{"formula": "WMg2O5", "sg": "Cmcm, orthorhombic", "case": "at 300 K", "xc": "r2SCAN", "isochoric heat capacity Cv [MJ/(m³ K)]": 2.55, "cubic anharmonic force as a percentage of the harmonic force at classical thermal displacements": 15}